Calculated properties

r²SCAN with HSE06 band edges gives N on O's site in Ba2SrO3 (Immm) (site 2d at 0.5 0 0.5) a number of unpaired electrons per defect of charge +1 of 0.00, a number of unpaired electrons per defect of charge 0 of 1 and a number of unpaired electrons per defect of charge -1 of 0.00.
r²SCAN+rVV10 with HSE06 band edges predicts that an Al<sub>Sn</sub> center in 1T-SnSeS has a number of unpaired electrons per defect of charge +1 of 0.00, a number of unpaired electrons per defect of charge 0 of 1 and a number of unpaired electrons per defect of charge -1 of 0.00.
r²SCAN with HSE06 band edges predicts that W on Sn's site in Cu6SnWS8 (F-43m) (remark: further charges may be stable) has a number of unpaired electrons per defect of charge +2 of 0.00, a number of unpaired electrons per defect of charge +1 of 1 and a number of unpaired electrons per defect of charge 0 of 2.
r²SCAN+rVV10 with HSE06 band edges predicts that Te on Sn's site in Ba5SnTe6 (C2/m) (remark: further charges may be stable) has a number of unpaired electrons per defect of charge +2 of 0.00, a number of unpaired electrons per defect of charge 0 of 0.00, a number of unpaired electrons per defect of charge -1 of 1 and a number of unpaired electrons per defect of charge -2 of 0.00.
r²SCAN+rVV10 with HSE06 band edges predicts that a V<sub>Al</sub> center in ordered In<sub>0.5</sub>Al<sub>0.5</sub>Sb (#122) (remark: further charges may be stable) has a number of unpaired electrons per defect of charge +1 of 0.00, a number of unpaired electrons per defect of charge -2 of 1 and a number of unpaired electrons per defect of charge -3 of 0.00.
r²SCAN+rVV10 with HSE06 band edges predicts that a Cu<sub>i</sub> center in KCuS (#62) has a number of unpaired electrons per defect of charge +1 of 0.00, a number of unpaired electrons per defect of charge 0 of 1 and a number of unpaired electrons per defect of charge -1 of 0.00.
r²SCAN with HSE06 band edges gives a Sb<sub>i</sub> center in LaSbO<sub>4</sub> (#14) (remark: further charges may be stable) a number of unpaired electrons per defect of charge +5 of 0.00, a number of unpaired electrons per defect of charge +3 of 0.00, a number of unpaired electrons per defect of charge +2 of 1 and a number of unpaired electrons per defect of charge +1 of 0.00.
r²SCAN with HSE06 band edges gives S on F's site in orthorhombic BaF2 (Pnma) (site 4c at 0.47 0.25 0.83) (remark: further charges may be stable) a number of unpaired electrons per defect of charge +3 of 0.00, a number of unpaired electrons per defect of charge +2 of 1, a number of unpaired electrons per defect of charge +1 of 0.00, a number of unpaired electrons per defect of charge 0 of 1 and a number of unpaired electrons per defect of charge -1 of 0.00.
r²SCAN+rVV10 with HSE06 band edges predicts that a C<sub>Sb</sub> center in Ba<sub>2</sub>MgBiSb (#36) has a number of unpaired electrons per defect of charge +1 of 2, a number of unpaired electrons per defect of charge 0 of 1 and a number of unpaired electrons per defect of charge -1 of 0.00.
r²SCAN with HSE06 band edges predicts that a Li<sub>Hg</sub> center in ordered Mg<sub>0.75</sub>Hg<sub>0.25</sub>S (#31) has a number of unpaired electrons per defect of charge +1 of 0.00, a number of unpaired electrons per defect of charge 0 of 1 and a number of unpaired electrons per defect of charge -1 of 0.00.
r²SCAN with HSE06 band edges gives a V<sub>Ge</sub> center in BaGe<sub>4</sub>O<sub>9</sub> (#150) (6g site at (0.15, 0.66, 0.59)) (remark: The perfect crystal gains by a distortion that a defect or a carrier set off in another calculation, so it is probably unstable at 0 K, and these numbers are for the undistorted form) a number of unpaired electrons per defect of charge +3 of 1, a number of unpaired electrons per defect of charge +2 of 0.00, a number of unpaired electrons per defect of charge +1 of 1, a number of unpaired electrons per defect of charge 0 of 0.00 and a number of unpaired electrons per defect of charge -1 of 1.
r²SCAN with HSE06 band edges gives an O<sub>F</sub> center in CdSnF<sub>6</sub> (#148) a number of unpaired electrons per defect of charge +1 of 2, a number of unpaired electrons per defect of charge 0 of 1 and a number of unpaired electrons per defect of charge -1 of 0.00.
r²SCAN+rVV10 with HSE06 band edges gives a N<sub>S</sub> center in ZnIn<sub>2</sub>Se<sub>2</sub>S<sub>2</sub> (#1) (Wyck. 1a, frac. coords. 0.35 0.37 0.25) a number of unpaired electrons per defect of charge 0 of 1 and a number of unpaired electrons per defect of charge -1 of 0.00.
r²SCAN with HSE06 band edges gives a Hf<sub>Y</sub> center in cubic KY<sub>3</sub>F<sub>10</sub> a number of unpaired electrons per defect of charge +1 of 0.00, a number of unpaired electrons per defect of charge 0 of 1 and a number of unpaired electrons per defect of charge -1 of 0.00.
r²SCAN with HSE06 band edges gives an Al<sub>Li</sub> center in rhombohedral LiNbO<sub>3</sub> (#161) (remark: further charges may be stable) a number of unpaired electrons per defect of charge +2 of 0.00 and a number of unpaired electrons per defect of charge +1 of 1.
r²SCAN with HSE06 band edges gives Te on Sb's site in CuNiSbS3 (P212121) a number of unpaired electrons per defect of charge +1 of 0.00 and a number of unpaired electrons per defect of charge 0 of 1.